Calculated properties

interfacial C_Si in the graded model of SiO2 on Si(110), 1.59 × 10¹⁴ atoms per square centimeter | r²SCAN (remark: energies inside the oxide are probably several eV too high; an idealized interface; this method failed its lab check) | energy difference ΔE for Si-site substitution in bulk-like Si, measured from the main interface site: 0.46 eV | E(Si site, 5th atomic layer of Si) − E(main interface site): 0.39 eV | E_rel (substitutional, Si atomic layer 2, main interface site = 0): 0.00 eV | energy change on moving the impurity from the main interface site to a substitutional site in the first silicon atomic layer: 1.89 eV | dopant energy on the Si sublattice deep inside SiO2, relative to the primary interface site: 5.65 eV | dopant energy on the O sublattice deep inside SiO2, relative to the primary interface site: 3.53 eV
AlMn4Hf5 in No. 123 | r²SCAN | N_5d(EF) of Hf in states/(eV·Hf atom): 0.53 | N_3d(EF) of Mn in states/(eV·Mn atom): 0.75 | N_3p(EF) of Al in states/(eV·Al atom): 0.12
C7H7IN2O3 in No. 2 | r²SCAN+rVV10 | C44: 13.7 GPa | C55: 13.9 GPa | C66: 9.0 GPa | C14: -7.7 GPa | C15: 5.9 GPa | C16: -2.6 GPa
Sn4InPt3La2 in No. 115 | r²SCAN | reflectivity at 450 nm: 50 % | reflectivity at 550 nm: 53 % | reflectivity at 633 nm: 49 % | reflectivity at 650 nm: 49 %